Na2ZnPt2O6 in C2/m (at 600 K) was studied in r²SCAN, where its frequency below which heat is carried (50%) equals 70 cm-1 and its frequency below which heat is carried (90%) equals 176 cm-1.

Hf$_{2}$TiAg in P4/mmm, tetragonal was studied in r²SCAN, where its electrons per atom (filled shells, Hf 5d) equals 3.2, its band centre from the Fermi level (filled shells, Hf 5d) equals -1.57 eV, its electrons per atom (filled shells, Ti 3d) equals 2.8, its band centre from the Fermi level (filled shells, Ti 3d) equals -1.26 eV, its electrons per atom (filled shells, Ag 4d) equals 9.7 and its band centre from the Fermi level (filled shells, Ag 4d) equals -5.47 eV.

Zr$_{2}$V$_{3}$Ru in R-3m, rhombohedral was studied in r²SCAN, where its reflectance (450 nm) equals 60 %, its reflectance (550 nm) equals 62 %, its reflectance (633 nm) equals 67 % and its reflectance (650 nm) equals 67 %.

Within r²SCAN, K$_{3}$Sn(HF$_{2}$)F$_{6}$ in C2/c, monoclinic is found to have an energy above hull of 0.0 meV/atom, a cohesive energy of 3.99 eV/atom, a density of 3.09 g/cm³ and a formation energy with spin-orbit coupling of -2.821 eV/atom.

CaPdSi$_{3}$ in I4mm, tetragonal was studied in r²SCAN, where its field gradient Vzz (Ca) equals 1.28 ×10²¹ V/m², its field gradient's asymmetry (Ca) equals 0.00, its quadrupole coupling size (Ca) equals 1.26 MHz, its highest NQR line (Ca) equals 0.271 MHz, its field gradient Vzz (Pd) equals -3.99 ×10²¹ V/m² and its field gradient's asymmetry (Pd) equals 0.00.

KMgCoCl6 in P312 was studied in r2SCAN+U+rVV10, where its mean Bader charge (K) equals 0.88 e, its mean Bader charge (Mg) equals 1.73 e, its mean Bader charge (Co) equals 1.22 e and its mean Bader charge (Cl) equals -0.64 e.

Within LDA, TaAl in P4/mmm, tetragonal is found to have a density of states within about 0.2 eV of the Fermi level of 0.395 states/eV per atom and a mean Fermi velocity of 5.654 10⁵ m/s.

Within r²SCAN, Ca$_{2}$Pt$_{2}$InGe$_{3}$ in Cm, monoclinic is found to have a formation energy of -0.7 eV per atom.

Within r2SCAN with spin–orbit coupling, electrons in GeIrTe in P2$_{1}$/c, monoclinic (remark: The undoped crystal's own electrons and holes change the coefficient by 10 μV/K or more up to 10¹⁸ per cm³ at 900 K, and the second set's often at heavier doping and lower temperature too. Those values hang on the gap, and on giving electrons and holes the same relaxation time. r2SCAN usually makes a gap too narrow. HSE06 gives these bands a gap of 1.32 eV) is found to have a Seebeck coefficient at 900 K (doping 1e+18 per cm³) of -366 μV/K, a Seebeck coefficient at 900 K (doping 1e+19 per cm³) of -538 μV/K, a Seebeck coefficient at 900 K (doping 1e+20 per cm³) of -352 μV/K and a Seebeck coefficient at 900 K (doping 1e+21 per cm³) of -177 μV/K.

Within r²SCAN, CaRu6As4 in P-6m2 is found to have a bulk modulus of 205 GPa.

K2SnAs2 in Ibam was studied in r2SCAN+rVV10, where its hole mass (along c) equals 0.81 m_e, its hole mass (along b) equals 2.4 m_e and its hole mass (along a) equals 12 m_e.

Within r²SCAN, Sc$_{2}$CuNi$_{5}$Ge in Cm, monoclinic is found to have a mean distance from Ni to its 9 nearest neighbours of 2.514 Å and a mean distance from Cu to its 9 nearest neighbours of 2.496 Å.

Within PET-OMat-S (machine-learned potential), IrCoNi$_{2}$Al$_{4}$ in Amm2, orthorhombic (remark: without LO-TO splitting) is found to have a highest zone-center phonon of 408 cm⁻¹.

Within r²SCAN, Zr$_{2}$Co$_{2}$Zn$_{3}$ in C2/m, monoclinic is found to have a field gradient Vzz (Zr) of 5.42 ×10²¹ V/m², a field gradient's asymmetry (Zr) of 0.16, a quadrupole coupling size (Zr) of 23.1 MHz, a highest NQR line (Zr) of 6.88 MHz, a field gradient Vzz (Co) of 2.82 ×10²¹ V/m² and a field gradient's asymmetry (Co) of 0.10.

Within r²SCAN, Ir3In2S2 in R-3m is found to have a bulk modulus of 130 GPa.

AlB$_{4}$N$_{5}$ in I-4, tetragonal (uniaxially strained by +1.5% along [001]) was studied in r²SCAN, where its volume equals 7 Å³ per atom.

HfZr6Zn2 in P-1 was studied in r²SCAN, where its reflectance (450 nm) equals 57 %, its reflectance (550 nm) equals 57 %, its reflectance (633 nm) equals 61 % and its reflectance (650 nm) equals 61 %.

Within r²SCAN, the (113) surface of Mg$_{2}$Pt$_{7}$Au in P4/mmm, tetragonal is found to have a work function of 4.8 eV.

Within r²SCAN, the (110) surface of Ca$_{3}$LaIr in C2/m, monoclinic (terminated by 2 Ca over Ir) is found to have a surface energy of 0.6 J/m².

Within r²SCAN, La$_{2}$Pd$_{4}$AgSn$_{3}$ in P-4m2, tetragonal is found to have a nearest neighbours (Pd–Sn) of 2.58 Å, a nearest neighbours (Pd–Ag) of 2.68 Å and a nearest neighbours (La–Pd) of 3.49 Å.

Within r²SCAN, ZnInF4 in P1 (remark: signs depend on the cell's orientation) is found to have a second-harmonic coefficient (d22) of -1.65 pm/V, a second-harmonic coefficient (d16) of -0.64 pm/V, a second-harmonic coefficient (d11) of -0.44 pm/V, a second-harmonic coefficient (d33) of 0.31 pm/V, a second-harmonic coefficient (d13) of 0.23 pm/V and a second-harmonic coefficient (d12) of -0.15 pm/V.

Within r2SCAN+rVV10 with HSE06 band edges, cubic Na$_{2}$Se(111) grown on cubic PbS(111) is found to have a valence offset (film less substrate) of -1.26 eV.

Within r²SCAN, TiPt$_{6}$Sn in P4/mmm, tetragonal is found to have an elastic constant (C11) of 322 GPa, an elastic constant (C12) of 197 GPa, an elastic constant (C13) of 191 GPa, an elastic constant (C33) of 308 GPa, an elastic constant (C44) of 86.0 GPa and an elastic constant (C66) of 107 GPa.

Within r²SCAN, MnGe$_{2}$ in I4/mcm, tetragonal is found to have an absorption of a small sphere in water (400 to 700 nm) of 9.4 μm²/μm³ and an absorption of a small sphere in water (700 to 1350 nm) of 4.6 μm²/μm³.

Within r2SCAN+rVV10, the (110) surface of LaSCl in F-43m, cubic is found to have a surface ionization energy of 5.7 eV.

cubic Be$_{2}$C(111) on a rhombohedral KErS$_{2}$(0001) substrate was studied in r2SCAN+rVV10, where its work of separation equals 0.20 J/m², its shortest distance across equals 3.38 Å and its interface dipole equals 0.34 eV.

Yb$_{2}$S$_{3}$ in Ia-3, cubic was studied in r2SCAN+rVV10, where its calculated band gap equals 0.0 eV. As measured, Yb2S3 (cubic) has a band gap of 2.38 eV.

CrSiF$_{6}$·4H$_{2}$O in P2$_{1}$/c, monoclinic was studied in r2SCAN+U+rVV10, where its energy above hull equals 9 meV/atom and its density equals 2.50 g/cm³.

Sc$_{2}$ZrGa$_{3}$ in Cmmm, orthorhombic was studied in r²SCAN, where its absorption of a small sphere in water (400 to 700 nm) equals 14 μm²/μm³ and its absorption of a small sphere in water (700 to 1350 nm) equals 4.2 μm²/μm³.

Cs$_{2}$LaPrS$_{4}$ in P2/m, monoclinic was studied in r2SCAN+rVV10 (remark: 4f levels left out), where its calculated least direct gap equals 2.57 eV.

Ti6WRu5 in Immm was studied in r²SCAN, where its colour CIELAB (L*) equals 83, its colour CIELAB (a*) equals -1, its colour CIELAB (b*) equals 2 and its colour CIELAB (C*) equals 2.

BiCr$_{2}$SbO$_{8}$ in Cmmm, orthorhombic was studied in r2SCAN+U and HSE06, where its electronic permittivity equals 5.08, its ionic permittivity equals 6.84, its refractive index equals 2.25, its birefringence equals 0.196, its reflectance below the gap equals 0.148 and its electronic polarisability equals 18.6 Å³ per formula unit.